Simulation summary

VMgBO4 (Cmcm) by r2SCAN + SOC -> local orbital moment on V with [0.02 1 0] as the spin quantisation axis -0.036 μ_B, V orbital moment for magnetization along the c axis -0.028 μ_B
GaS0.25Se0.75 (P63/mmc), random substitutional alloy by r2SCAN+rVV10 -> atomic volume 23.9 Å3/atom